the CoSn2/Si (001) interface was studied in r²SCAN with HSE06 band edges (remark: this method failed its lab check), where its electron barrier height equals 0.59 eV and its hole barrier height equals 0.53 eV.
the ZrSi/SiGe (001) interface was studied in r²SCAN with HSE06 band edges, where its electron barrier height equals 0.498 eV and its hole barrier height equals 0.537 eV.
the CoAs/Si (111) interface was studied in r²SCAN with HSE06 band edges (remark: this method failed its lab check), where its electron barrier height equals 0.50 eV and its hole barrier height equals 0.62 eV.
Within r²SCAN+rVV10 with HSE06 band edges, the WTe2 (001) (Pmn2_1)/BP (110) (F-43m) interface (remark: this method failed a lab check: a barrier's change between two metals on one substrate) is found to have an electron barrier height of 0.93 eV and a hole barrier height of 1.02 eV.
the Zr2Ni/Si (001) interface was studied in r²SCAN with HSE06 band edges (remark: this method failed its lab check), where its electron barrier height equals 0.31 eV and its hole barrier height equals 0.81 eV.
the ScSi/BP (001) interface was studied in r²SCAN with HSE06 band edges (remark: this method failed a lab check: a barrier's change between two contacts on one III–V crystal; this method failed a lab check: a barrier's change between two nitrides or other such compounds on Si or Ge), where its electron barrier height equals 0.73 eV and its hole barrier height equals 1.22 eV.
Within r²SCAN with hybrid band edges, a-Tm0.9Ta0.1O1.6 on a GaN substrate (remark: a learned potential made the glass; this method failed a lab check: barrier for electrons; 4f levels left out) is found to have an electron tunneling barrier of 1.487 eV.
Within r²SCAN+rVV10 with HSE06 band edges, the ScSi (010) (Cmcm)/CaO (100) (Fm-3m) interface (remark: this method failed a lab check: a barrier's change between two metals on one substrate) is found to have an electron barrier height of 0.720 eV and a hole barrier height of 4.59 eV.
Within r²SCAN+rVV10 with HSE06 band edges, the Zr2Ni (110) (I4/mcm)/SnS (100) (Pnma) interface (remark: this method failed a lab check: a barrier's change between two metals on one substrate) is found to have an electron barrier height of 0.87 eV.
Within r²SCAN with HSE06 band edges, the Pt7Cu/Ge (001) interface (remark: this method failed its lab check) is found to have an electron barrier height of 0.80 eV and a hole barrier height of -0.15 eV.
the interface between Ru (0001) and Si-terminated La2SiO5 (010) was studied in r²SCAN+rVV10 with HSE06 band edges, where its electron barrier height equals 2.27 eV.
Within r²SCAN+rVV10 with HSE06 band edges, the Co2Si (100) (Pnma)/Ca2ZnN2 (001) (I4/mmm) interface (remark: this method failed a lab check: a barrier's change between two metals on one substrate) is found to have an electron barrier height of 0.661 eV and a hole barrier height of 0.938 eV.
YTe on AlSb(001) was studied in r²SCAN with HSE06 band edges (remark: this method failed its lab check), where its electron barrier height equals 0.94 eV and its hole barrier height equals 0.63 eV.
Within r²SCAN with HSE06 band edges, RuO2 on InGaAs2(001) (remark: this method failed a lab check: a barrier's change between two contacts on one III–V crystal; this method failed a lab check: a barrier's change between two nitrides or other such compounds on Si or Ge) is found to have an electron barrier height of 0.20 eV and a hole barrier height of 0.32 eV.
R-3m PdCoO2(0001) on P63/mmc BN(0001) was studied in r²SCAN+rVV10 with HSE06 band edges (remark: this method failed a lab check: a barrier's change between two metals on one substrate), where its electron barrier height equals 2.13 eV and its hole barrier height equals 3.39 eV.
Within r²SCAN with HSE06 band edges, the Pd2Ge/InAs (001) interface (remark: this method failed a lab check: a barrier's change between two contacts on one III–V crystal; this method failed a lab check: a barrier's change between two nitrides or other such compounds on Si or Ge) is found to have an electron barrier height of -0.42 eV and a hole barrier height of 0.67 eV.
Within r²SCAN+rVV10 with HSE06 band edges, the Al (100) (Fm-3m)/Ca2PI (10-14) (R-3m) interface, lattice match 4 (remark: this method failed a lab check: a barrier's change between two metals on one substrate) is found to have an electron barrier height of 1.01 eV and a hole barrier height of 1.32 eV.
Within r²SCAN+rVV10 with HSE06 band edges, P63/mmc Ti2GaC(0001) on R-3c InF3(0001) (remark: this method failed a lab check: a barrier's change between two metals on one substrate) is found to have an electron barrier height of 1.03 eV and a hole barrier height of 5.40 eV.
the Au (111) (Fm-3m)/K3Bi (0001) (P6_3/mmc) interface was studied in r²SCAN+rVV10 with HSE06 band edges (remark: this method failed a lab check: a barrier's change between two metals on one substrate), where its electron barrier height equals -0.49 eV.
the Cu (111) (Fm-3m)/Ta2O5 (110) (C2/c) interface was studied in r²SCAN+rVV10 with HSE06 band edges (remark: this method failed a lab check: a barrier's change between two metals on one substrate), where its electron barrier height equals 1.52 eV and its hole barrier height equals 3.17 eV.
Within r²SCAN+rVV10 with HSE06 band edges, the ZrTe (10-11) (P-6m2)/BN (110) (F-43m) interface (remark: this method failed a lab check: a barrier's change between two metals on one substrate) is found to have an electron barrier height of 2.67 eV and a hole barrier height of 3.12 eV.
Within r²SCAN+rVV10 with HSE06 band edges, the Ir (100) (Fm-3m)/CoCr2O4 (100) (Fd-3m) interface (remark: this method failed a lab check: a barrier's change between two metals on one substrate) is found to have an electron barrier height of 1.67 eV and a hole barrier height of 2.18 eV.
Within r²SCAN with hybrid band edges, a-Ti0.8Ho0.2O1.16N0.5 on a 4H-SiC substrate (remark: a learned potential made the glass; this method failed a lab check: barrier for electrons; 4f levels left out) is found to have an electron tunneling barrier of -0.854 eV.
the HfGe2/InP (110) interface was studied in r²SCAN with HSE06 band edges (remark: this method failed a lab check: a barrier's change between two contacts on one III–V crystal; this method failed a lab check: a barrier's change between two nitrides or other such compounds on Si or Ge), where its electron barrier height equals 0.113 eV and its hole barrier height equals 1.22 eV.
a Sc (0001) contact to 1L-MoSSe (Se side down) was studied in r²SCAN+rVV10 with HSE06 band edges (remark: the sheet didn't stay whole; this method failed a lab check: a barrier's change between two contacts, against spectra), where its electron barrier height equals 0.663 eV and its hole barrier height equals 1.28 eV.
the NiB (110) (Cmcm)/MoO3 (100) (Pnma) interface was studied in r²SCAN+rVV10 with HSE06 band edges (remark: this method failed a lab check: a barrier's change between two metals on one substrate), where its electron barrier height equals 0.254 eV and its hole barrier height equals 2.95 eV.
Within r²SCAN+rVV10 with HSE06 band edges, an AuIn2 (111) contact to 1L-HfS2 (remark: this method failed a lab check: a barrier's change between two contacts, against spectra) is found to have an electron barrier height of 0.275 eV and a hole barrier height of 1.778 eV.
Within r²SCAN+rVV10 with HSE06 band edges, the AuZn (100) (Pm-3m)/BAs (100) (F-43m) interface (remark: this method failed a lab check: a barrier's change between two metals on one substrate) is found to have an electron barrier height of 1.71 eV and a hole barrier height of 0.04 eV.
Within r²SCAN+rVV10 with HSE06 band edges, the Ti2O (10-10) (P-3m1)/Lu2SiO5 (20-1) (C2/c) interface (remark: this method failed a lab check: a barrier's change between two metals on one substrate) is found to have an electron barrier height of 1.57 eV and a hole barrier height of 4.94 eV.
Within r²SCAN with HSE06 band edges, the GdSi/Si (110) interface (remark: 4f levels left out) is found to have an electron barrier height of 0.468 eV and a hole barrier height of 0.651 eV.
Within r²SCAN with HSE06 band edges, the TiAl3/GaAs (110) interface (remark: this method failed its lab check) is found to have an electron barrier height of 0.47 eV and a hole barrier height of 0.76 eV.
Within r²SCAN+rVV10 with HSE06 band edges, the TaB2 (10-11) (P6/mmm)/NdRhO3 (100) (Pnma) interface (remark: this method failed a lab check: a barrier's change between two metals on one substrate; 4f levels left out) is found to have an electron barrier height of 1.03 eV and a hole barrier height of 1.24 eV.